Simulation summary

Crystal; Space group; System; Functional; Result
TiV2Pd9; P-3m1; (0001) surface; DFT (r2SCAN); surface energy γ 1.61 J/m²
Ca6PtO8; Fm-3m; -; DFT (r2SCAN); volume 14.0 Å^3/atom
K2PbSnCl6; R3; -; DFT (PBEsol); volume 31.8 Å^3/atom
Sn3Bi; Fm-3m; 119Sn Mössbauer spectroscopy; r2SCAN+rVV10; ⟨δ⟩ relative to CaSnO3 or SnO2 2.89 mm/s
Ba2Pd6GaGe; C2/m; -; DFT (r2SCAN); "magnitude of e²qQ/h at the Ga site 55.3 MHz; highest nuclear quadrupole resonance frequency of gallium 27.7 MHz; electric field gradient Vzz at Ge -11.3 ×10²¹ V/m²; ηQ(Ge) 0.05; magnitude of e²qQ/h at the Ge site 53.4 MHz; highest nuclear quadrupole resonance frequency of germanium 8.90 MHz"
wurtzite beryllium telluride; -; Te-site N (NTe); r2SCAN with HSE06 band edges; "transition level ε(-/0) measured from the VBM 0.12 eV; transition level ε(-/0) measured down from the CBM 2.80 eV"
scandia; Pbcn; F in an interstitial position (F_i); r2SCAN, against HSE06's band edges; "donor transition level below the conduction band minimum 3.56 eV; defect acceptor level above the valence band edge 1.84 eV; depth of the defect's deepest level from the nearer band edge 1.84 eV"
TaMnNiRh; I-4m2; +1.5% uniaxial strain along [001], other dimensions held; DFT (r2SCAN); "DOS near EF (about ±0.4 eV) 0.719 states/eV per atom; maximum local spin moment 3.265 μ_B"